Ni5Ge (P2/m)
functional: DFT (PBEsol)
remark: doubtful; another spin order may be lower
magnetic moment: 0.88 μB per formula unit

VTcGa (I4mm)
functional: r2SCAN meta-GGA
magnetic moment: 0.00 μB/formula unit

Co3Rb2Se4 (Ibam)
functional: r2SCAN+rVV10
magnetic moment per formula unit: 0.00 μB

triclinic Mg2B2O5
functional: PBE0
total spin moment: 0.00 μB per formula unit

MoCsBr3 (I4/mcm)
functional: r2SCAN+U+rVV10
remark: the magnetic order is undecided
magnetic moment: 4.0 μB per formula unit

Co2NiGe2 (P-6m2)
functional: r2SCAN meta-GGA
remark: not the ground state
net moment: 2.52 μB/formula unit

VNiF6 (R-3)
functional: r2SCAN+U
magnetic moment: 0.00 μB/formula unit

NaCO3 (P21/c)
functional: r2SCAN meta-GGA
remark: the magnetic order is undecided
magnetic moment per formula unit: 1.0 μB

Cr2LiP5O16 (Pc)
functional: r2SCAN+U
remark: the magnetic order is undecided
magnetic moment per formula unit: 0.00 μB

LiMn2O6H3 (Cm)
functional: r2SCAN meta-GGA
magnetic moment: 0.00 μB per formula unit

CeTeF (P4/nmm)
functional: HSE06 hybrid DFT
remark: another spin order may be lower
magnetic moment per formula unit: 1.00 μB

AuBa2As (Fm-3m)
functional: r2SCAN meta-GGA
net magnetic moment: 0.00 μB/formula unit

Mg5Y4Sr (P4/mmm)
functional: r2SCAN meta-GGA
magnetic moment: 0.31 μB/formula unit

MnCaCs2Br6 (P-3m1)
functional: DFT-LDA
remark: other calculations of this phase find no net moment
net moment: 5.0 μB/formula unit

TiAgNaF6 (P-31c)
functional: r2SCAN meta-GGA
total magnetic moment per formula unit: 0.00 μB

WErSi3 (P63/mmc)
functional: r2SCAN meta-GGA
remark: 4f moments left out
magnetic moment: 0.00 μB per formula unit